When GaSn (space group Pm-3m) is calculated with r2SCAN, the interband ε2 (0.5 eV) is 59, the interband ε2 (0.75 eV) is 56, the interband ε2 (1 eV) is 38, the interband ε2 (1.25 eV) is 48, the interband ε2 (1.5 eV) is 24 and the interband ε2 (2 eV) is 25.